Computed values

formula	space group	functional	result	experiment
SrEuO(BO3)	Pnma	DFT (r2SCAN)	energy above the hull (EAH) 0.0 meV/atom; E_coh 6.17 eV per atom; crystal density 5.24 g/cm³	-
gold monoiodide (AuI)	Cmme	r²SCAN+rVV10	energy above the hull (EAH) 6 meV/atom; E_coh 2.66 eV per atom; crystal density 8.36 g/cm³; formation enthalpy with spin-orbit coupling 0.006 eV per atom	AuI (P42/ncm): cohesive energy 501 kJ/mol, or 2.6 eV per atom (heats of formation), density 8.25 g/cm³ (293 K, pycnometry), formation enthalpy 0.2 kcal/mol, or 0.0043 eV/atom (298 K)
CsCdAsCl6	P312	r²SCAN+rVV10	energy above the hull (EAH) 82 meV/atom; E_coh 2.81 eV per atom; crystal density 3.01 g/cm³	-
C₄H₁₀INO	P2₁/c	r²SCAN+rVV10	energy above the hull (EAH) 148 meV/atom; E_coh 4.02 eV per atom; crystal density 2.13 g/cm³; formation enthalpy with spin-orbit coupling -0.291 eV per atom	-
K₂Li₂NpO₄	C2/m	r²SCAN+U	energy above the hull (EAH) 27 meV/atom; crystal density 5.04 g/cm³	-
MgNi₄Yb	F4̄3m	DFT (r2SCAN)	energy above the hull (EAH) 0.0 meV/atom; E_coh 3.99 eV per atom; crystal density 8.71 g/cm³; formation enthalpy with spin-orbit coupling -0.287 eV per atom	-
AgS2	Cc	DFT (r2SCAN)	energy above the hull (EAH) 75 meV/atom; E_coh 2.93 eV per atom; crystal density 4.39 g/cm³	-
CuF₆NaSr	P312	DFT (r2SCAN)	energy above the hull (EAH) 4 meV/atom; E_coh 4.18 eV per atom; crystal density 3.69 g/cm³	-
CEuF₃Na₂O₃	Pbca	DFT (r2SCAN)	energy above the hull (EAH) 0.0 meV/atom; E_coh 5.07 eV per atom; crystal density 4.19 g/cm³	-
HLiO₈P₂V	P2₁	r²SCAN+U	energy above the hull (EAH) 22 meV/atom; crystal density 3.06 g/cm³	-
SbS6IF6	P2/c	r²SCAN+rVV10	energy above the hull (EAH) 7 meV/atom; E_coh 3.25 eV per atom; crystal density 3.20 g/cm³; formation enthalpy with spin-orbit coupling -1.243 eV per atom	-
Fe₃MnO₁₆P₄	Pm	r²SCAN+U	energy above the hull (EAH) 7 meV/atom; crystal density 3.64 g/cm³	-
CuPS₅Ti	P1̄	r²SCAN+rVV10	energy above the hull (EAH) 0.0 meV/atom; E_coh 4.28 eV per atom; crystal density 3.02 g/cm³	-
Na2TiGeO5	P4/nmm	DFT (r2SCAN)	energy above the hull (EAH) 0.0 meV/atom; E_coh 5.21 eV per atom; crystal density 3.61 g/cm³	density 3.56 g/cm³ (single crystal, X-ray density, X-ray diffraction)
EuFe2Br8	C2/m	r²SCAN+U+rVV10	energy above the hull (EAH) 74 meV/atom; crystal density 4.12 g/cm³	-
C₁₂H₁₀CoN₆O₆	P2₁/c	r²SCAN+rVV10	energy above the hull (EAH) 216 meV/atom; E_coh 5.12 eV per atom; crystal density 1.88 g/cm³	-